{"compound": "C17H13NO5", "space_group": "P-1", "method": "r2SCAN+rVV10 shifted to the HSE06 gap", "calculated optical absorption onset relative to E_g [eV]": 0.07, "optical absorption edge at 10 μm⁻¹ (direct transitions only) [eV]": 3.00, "α at 589 nm (direct transitions only) [per μm]": 0.00, "ideal PCE at 0.5 μm absorber thickness (direct transitions only) [%]": 4.9}
{"compound": "MgMnV4O12", "space_group": "P1", "method": "r2SCAN+U shifted to the HSE06 gap", "calculated optical absorption onset relative to E_g [eV]": 0.08, "optical absorption edge at 10 μm⁻¹ (direct transitions only) [eV]": 2.47, "α at 589 nm (direct transitions only) [per μm]": 0.00, "ideal PCE at 0.5 μm absorber thickness (direct transitions only) [%]": 14.1}